Q: What does r²SCAN+rVV10 give for a self-trapped electron in Mg3Te2Se in Cc (remark: no self-trapped carrier was found)?
A: The trapping energy is 0.00 eV.

Task: estimate the DFT (r2SCAN) result for a small electron polaron in La2AgP2O in No. 12 (remark: no self-trapped carrier was found).
Answer: trapping energy 0.00 eV

Task: estimate the DFT (r2SCAN) result for a small hole polaron in Sr3ZnPtO6 in No. 167.
Answer: trapping energy 0.35 eV, energy level above the valence band maximum 1.07 eV and structural distortion energy ΔE_dist 0.72 eV

Task: estimate the DFT (r2SCAN) result for a small electron polaron in Al2Mo3O12 (aluminium molybdate) in No. 60.
Answer: trapping energy 0.88 eV, depth of the level below the bottom of the conduction band 2.09 eV, structural distortion energy ΔE_dist 1.21 eV and activation energy for hopping 0.29 eV

Q: What does r²SCAN+rVV10 give for a small electron polaron in In4AsP3 in No. 38 (remark: no self-trapped carrier was found)?
A: The trapping energy is 0.00 eV.

Q: What does DFT (r2SCAN) give for a small electron polaron in Y4Hf3O12 in No. 2?
A: The trapping energy is 0.70 eV, the depth of the level below the bottom of the conduction band is 2.11 eV and the structural distortion energy ΔE_dist is 1.41 eV.

Q: What does DFT (r2SCAN) give for a self-trapped hole in Ca3Ge2As4 in P21/c (remark: no self-trapped carrier was found)?
A: The trapping energy is 0.00 eV.

Task: estimate the DFT (r2SCAN) result for a small hole polaron in TmPtSb in No. 216 (remark: no self-trapped carrier was found).
Answer: trapping energy 0.00 eV

Task: estimate the DFT (r2SCAN) result for a self-trapped hole in SrWON2 in P1 (remark: no self-trapped carrier was found).
Answer: trapping energy 0.00 eV